First-principles data

When Y6ZnGe2S14 [P3] is calculated with r²SCAN shifted to the HSE06 gap, the onset of direct absorption at 1 per μm is 3.24 eV, the calculated onset above band gap is 0.20 eV, the onset of direct absorption at 10 per μm is 3.80 eV, the direct absorption at 589 nm is 0.00 per μm and the efficiency of an ideal solar cell 0.5 μm thick by direct absorption is 2.7 %.

We ran r²SCAN+rVV10 shifted to the HSE06 gap on C6H6N10O10 [No. 14] and found that its refractive index at 589 nm (at 17° from c) is 1.80, its refractive index at 589 nm (along b) is 2.12 and its refractive index at 589 nm (at 26° from a) is 2.22.

We ran DFT-r2SCAN on BaYMg6 [No. 187] and found that its interband ε2 (0.5 eV) is 104, its interband ε2 (0.75 eV) is 63, its interband ε2 (1 eV) is 37, its interband ε2 (1.25 eV) is 26, its interband ε2 (1.5 eV) is 25 and its interband ε2 (2 eV) is 12.

We ran HSE06 with r²SCAN's spin-orbit shift on a HfS3/InSe van der Waals heterostructure and found that its calculated lower sheet's gap is 2.388 eV and its calculated upper sheet's gap is 1.937 eV.

We ran r²SCAN with HSE06 band edges on hydrogen at an interstitial site in half-Heusler DyPdBi (in the growth regime where the defect forms most readily) and found that its formation energy with Fermi level at valence band top (charge +1) is 1.70 eV, its formation energy with Fermi level at valence band top (charge 0) is 1.53 eV and its formation energy with Fermi level at valence band top (charge -1) is 1.54 eV.

When phosphorus substituting for silicon in silicon diselenide (SiSe2) [No. 14] (crystallographic site 4e, x/a = 0.36, y/b = 0.2, z/c = 0.36) is calculated with DFT-HSE06, the transition level above valence band (+1/0) is 1.74 eV, the transition level below conduction band (+1/0) is 1.50 eV, the transition level above valence band (0/-1) is 1.98 eV and the transition level below conduction band (0/-1) is 1.26 eV.

When Mn2Al3Si2 [No. 8] is calculated with DFT-r2SCAN (remark: metallic, and in good metals electrons carry most of the heat), the bulk over shear modulus is 1.25, the longitudinal sound speed is 7.61 km/s, the transverse sound speed is 4.73 km/s, the mean sound speed is 5.22 km/s, the Debye temperature is 658 K and the minimum lattice thermal conductivity is 1.7 W/(m K).

When Zr3TaC4 [No. 65] is calculated with DFT-r2SCAN, the plasma frequency is 5.22 eV, the rms Fermi velocity is 8.22 ×10⁵ m/s, the resistivity times mean free path is 14.9 ×10⁻¹⁶ Ω m², the lowest plasma frequency is 5.20 eV, the highest plasma frequency is 5.26 eV and the resistivity times mean free path along best axis is 14.6 ×10⁻¹⁶ Ω m².

When BePbSb2 [No. 122] ((100)-plane biaxial strain: -1%) is calculated with DFT-r2SCAN, the lowest optical phonon at the zone centre (negative if imaginary) is 43.61 cm⁻¹.

We ran N12 on half-Heusler HfIrBi and found that its shear modulus (Hill average) is 64.53 GPa, its Young's modulus (Hill average) is 169.0 GPa, its elastic constant C11 is 238.0 GPa, its elastic constant C12 is 103.1 GPa, its elastic constant C44 is 62.65 GPa and its Poisson's ratio (Hill average) is 0.310.

When cubic FeCo(110) deposited on perovskite KTaO3(110) is calculated with r²SCAN+rVV10, the shortest distance across is 2.06 Å and the interface dipole is 1.02 eV.

We ran DFT-r2SCAN on RhPd4Pt4 [No. 139] and found that its mean spins with what they induce (Rh) is 1.08 μB, its mean spins with what they induce (Pd) is 0.44 μB and its mean spins with what they induce (Pt) is 0.46 μB.

When ZrZn2Sn [No. 123] is calculated with DFT-r2SCAN, the electrons per atom (filled shells, Sn 5p) is 3.3 and the band centre from the Fermi level (filled shells, Sn 5p) is -3.87 eV.

When ordered Mg0.25Cd0.25Zn0.5Se0.5S0.5 [No. 5] ((001)-plane biaxial strain: -1.5%) is calculated with MACE-MPA-0 (machine-learned potential), the lowest optical phonon at the zone centre (negative if imaginary) is 62.58 cm⁻¹.

When oxygen substituting for phosphorus in indium phosphide (InP) is calculated with r²SCAN+rVV10 with HSE06 band edges, the emission width at 300 K (hole capture at charge 0) is 0.24 eV.

We ran r²SCAN+SOC on Ag2InAlSe4 [I-4] (remark: The undoped crystal's own electrons and holes change the coefficient by 10 μV/K or more up to 10¹⁸ per cm³ at 900 K, and the second set's often at heavier doping and lower temperature too. Those values hang on the gap, and on giving electrons and holes the same relaxation time. r2SCAN usually makes a gap too narrow. HSE06 gives these bands a gap of 1.57 eV) and found that its undoped conductivity over relaxation time (a, 600 K) is 0.00024 ×10¹⁸ per Ω m s, its undoped conductivity over relaxation time (a, 900 K) is 0.014 ×10¹⁸ per Ω m s, its undoped conductivity over relaxation time (c, 600 K) is 0.00024 ×10¹⁸ per Ω m s and its undoped conductivity over relaxation time (c, 900 K) is 0.014 ×10¹⁸ per Ω m s.